| crystal | symmetry | system | method | result |
|---|---|---|---|---|
| SnTiO4 | P212121 | - | HSE06 hybrid DFT | computed Eg 4.41 eV |
| Zn4B6O12S | I-43m | B 1s photoelectron line | HSE06 hybrid DFT | binding energy below the valence band edge 188.82 eV |